- Al3 Fe1 Zr2 (space group P6₃/mmc): DFT-r2SCAN conventional cell volume (Z = 2) 203.8 Å³
- Ba1 Ga5 Ni2 (space group Immm): DFT-PBEsol conventional cell volume 285.3 Å³, number of atoms in the cell 16
- BiSb (space group R3m): DFT (LDA) unit cell volume (hexagonal axes, 6 atoms) 192.3 Å³
- Ga1 Se2 Y1 (space group Pm): DFT-PBEsol cell volume (Z = 1) 85.55 Å³, volume per atom 21.39 Å³